{"compound": "anosovite-type tantalum(V) nitride (Ta3N5)", "method": "DFT (r2SCAN)", "C_V at 50 K [J/(mol K)]": 25.6, "C_V at 100 K [J/(mol K)]": 61.6, "C_V at 200 K [J/(mol K)]": 112.8, "C_V at 298 K [J/(mol K)]": 143.2, "C_V at 600 K [J/(mol K)]": 180.8, "C_V at 1000 K [J/(mol K)]": 192.0}
{"compound": "HfAu₂", "space_group": "I4/mmm", "method": "DFT (PBEsol)", "S at 298.15 K [J/(mol K)]": 131.70}
{"compound": "Cs₃Mg₂Cl₇", "space_group": "I4/mmm", "method": "r2SCAN+rVV10", "C_V at 50 K [J/(mol K)]": 120, "C_V at 100 K [J/(mol K)]": 212, "C_V at 200 K [J/(mol K)]": 271, "C_V at 298 K [J/(mol K)]": 286, "C_V at 600 K [J/(mol K)]": 295, "C_V at 1000 K [J/(mol K)]": 298}
{"compound": "KAlBi", "space_group": "C2/m", "method": "PET-MAD, harmonic, at constant volume, on a structure that the potential relaxed and DFT didn't", "MLIP harmonic C_V(298 K) [J/(mol K)]": 71.4}
{"compound": "LaNiGa", "space_group": "P21/c", "method": "DFT (r2SCAN)", "energy above the convex hull [meV per atom]": 0.0, "E_coh [eV per atom]": 4.42, "DOS at the Fermi level [per eV per atom]": 0.46, "unrenormalized Sommerfeld coefficient γ_0 [mJ/(mol K²)]": 3.24, "density [g cm⁻³]": 7.13}
{"compound": "HfZr₇", "space_group": "P6̄m2", "method": "r2SCAN, quasi-harmonic to first order, at constant pressure, with the electrons' part, if any", "C_p(300 K) from r2SCAN [J/(mol K)]": 199.2}
{"compound": "V₂Cu", "space_group": "P2₁/m", "method": "DFT (r2SCAN)", "energy above the convex hull [meV per atom]": 18, "E_coh [eV per atom]": 4.40, "DOS at the Fermi level [per eV per atom]": 0.64, "unrenormalized Sommerfeld coefficient γ_0 [mJ/(mol K²)]": 4.53, "density [g cm⁻³]": 7.16}
{"compound": "Sc₆Ge₂PTe₃", "space_group": "C2/m", "method": "DFT (r2SCAN)", "energy above the convex hull [meV per atom]": 18, "E_coh [eV per atom]": 4.83, "DOS at the Fermi level [per eV per atom]": 0.24, "unrenormalized Sommerfeld coefficient γ_0 [mJ/(mol K²)]": 6.8, "density [g cm⁻³]": 5.01, "ΔE_f with SOC [eV per atom]": -1.319}
{"compound": "Pd₄Au", "space_group": "C2/m", "method": "PBEsol+DMFT", "electronic heat capacity coefficient [mJ/(mol K²)]": 21.880}
{"compound": "iron phosphate (FePO₄)", "space_group": "Pna2₁", "method": "r2SCAN+U", "C_V at 50 K [J/(mol K)]": 22.8, "C_V at 100 K [J/(mol K)]": 43.8, "C_V at 200 K [J/(mol K)]": 76.2, "C_V at 298 K [J/(mol K)]": 97.8, "C_V at 600 K [J/(mol K)]": 129.0, "C_V at 1000 K [J/(mol K)]": 141.0}
{"compound": "Tb₃WB₇", "space_group": "Cmcm", "method": "DFT (r2SCAN)", "remark": "4f levels left out", "energy above the convex hull [meV per atom]": 0.0, "DOS at the Fermi level [per eV per atom]": 0.13, "unrenormalized Sommerfeld coefficient γ_0 [mJ/(mol K²)]": 3.4, "density [g cm⁻³]": 9.22, "ΔE_f with SOC [eV per atom]": -0.625}
{"compound": "MnSbSe₄", "space_group": "P2/m", "method": "r2SCAN+rVV10", "vibrational entropy at 50 K [J/(mol K)]": 28.2, "vibrational entropy at 100 K [J/(mol K)]": 83.4, "vibrational entropy at 200 K [J/(mol K)]": 168.6, "vibrational entropy at 298 K [J/(mol K)]": 224.4, "vibrational entropy at 600 K [J/(mol K)]": 326.4, "vibrational entropy at 1000 K [J/(mol K)]": 402.0}